Calculated properties

niobium tetrabromide (NbBr4) [No. 12], (100) slab, Br-terminated, with Br and 2 Br beneath by r2SCAN+rVV10 => vertical relaxation of surface bromine (negative towards the centre of the slab) 0.03 Å
ZrNbO4F [No. 17] by r2SCAN meta-GGA => maximum thickness-shear-mode (TSM) coupling coefficient k² 0.1 %, highest e31,f under substrate clamping 0.11 C/m², highest piezoelectric harvester figure of merit 0.09 GPa